Computed values

compound & space group & system & theory & result \\
\hline
Sc2HfIr5B2 (scandium hafnium iridium boride) & P4/mbm & - & r²SCAN & electric field gradient (EFG) V_zz at scandium nuclei 0.30 ×10²¹ V/m²; Sc quadrupolar asymmetry parameter η_Q 0.99; Sc NQCC (absolute value) 1.61 MHz; position of the highest-frequency peak in the scandium NQR spectrum 0.308 MHz; Hf quadrupolar asymmetry parameter η_Q 0.00 \\
MgGa5Al intermetallic & P4/mmm & - & r²SCAN & ε_2^inter(3 eV) 10; ε_2^inter(5 eV) 2.2 \\
Zr4SiN2 & Cmcm & - & r²SCAN & high-frequency edge of the phonon DOS 534 cm-1; first moment of the normalized phonon density of states 279 cm-1; first-moment Debye temperature 535 K; largest gap in the vibrational density of states (VDOS) 48 cm-1; zero-point energy 51.8 meV per atom; gravimetric heat capacity at constant volume (298 K) 0.350 J/(g K) \\
TiAl(101) on Sr-ended SrHfO3(010) (orthorhombic perovskite structure) & - & - & r2SCAN+rVV10 & vertical distance across the interface 2.34 Å \\
C14H9BrN4O & C2/m & - & r2SCAN+rVV10 shifted to the HSE06 gap & absorption threshold for vertical transitions at α = 1 μm⁻¹ 3.79 eV; computed absorption onset energy minus bandgap 0.14 eV; absorption threshold for vertical transitions at α = 10 μm⁻¹ 3.83 eV; direct optical absorption coefficient α at λ = 589 nm 0.00 per μm; ideal PCE at 0.5 μm absorber thickness (direct transitions only) 0.4 % \\
CaLaON & P4/mmm & electron carriers & HSE06 + SOC & Seebeck coefficient at 900 K and a carrier concentration of 1e+18 cm⁻³ -518 uV/K; Seebeck coefficient at 900 K and a carrier concentration of 1e+19 cm⁻³ -361 uV/K; Seebeck coefficient at 900 K and a carrier concentration of 1e+20 cm⁻³ -184 uV/K; Seebeck coefficient at 900 K and a carrier concentration of 1e+21 cm⁻³ -85 uV/K \\
Ca2La2TeSe3 & R-3m & - & r2SCAN+rVV10 & optical transmission window width above the lowest-energy plasmon 0.00 eV; photon-energy span of the hyperbolic band 0.00 eV; chroma C* 11; L* value 38; colour coordinate a* 8; color coordinate b* -8 \\
Sr6PdPt & R-3 & - & r²SCAN & real part of the dielectric function at 633 nm -7.8; imaginary dielectric function ε_2(633 nm) 6.8 \\
Hf2TeS6 & C2/m & substitutional Cl impurity at the S site, site multiplicity 4, Wyckoff letter i, coordinates 0.49, 0, 0.74 & HSE & (+1/-1) thermodynamic transition level above the valence band edge 1.48 eV; (+1/-1) thermodynamic transition level below the conduction band edge 0.28 eV \\
AuSn4Sb3 (gold tin antimonide) & Pmn21 & (010) surface plane, 8.0-Å-thick slab & r2SCAN+SOC & E_vac − E_CBM 4.29 eV \\
hexagonal copper aluminum oxide (10-10) deposited on tetragonal Si3Ge(110) [diamond structure (100)] & - & - & r2SCAN+rVV10 & d_min (film–substrate) 1.70 Å; interfacial dipole shift -0.15 eV \\
Ir2NiAgAl4 intermetallic & Cmmm & - & DFT-LDA & computed E_gap 0.00 eV \\
CaPdSn intermetallic & P-62m & - & r²SCAN & electric field gradient (EFG) V_zz at calcium nuclei -1.05 ×10²¹ V/m²; Ca quadrupolar asymmetry parameter η_Q 0.52; Ca NQCC (absolute value) 1.03 MHz; position of the highest-frequency peak in the calcium NQR spectrum 0.215 MHz; electric field gradient (EFG) V_zz at tin nuclei 8.89 ×10²¹ V/m²; Sn quadrupolar asymmetry parameter η_Q 0.23 \\
Hf3CoIrCuAl3 & P-6 & 193Ir Mössbauer spectrum & r²SCAN & chemical isomer shift of Ir relative to iridium metal 1.46 mm/s \\
Pd5Ag intermetallic & Cmmm & - & r²SCAN & ΔE_f -0.01 eV/atom \\
Tl2Pu2Br7 & Cmmm & - & r2SCAN+rVV10 & N(E_F) with SOC 0.85 per eV per atom \\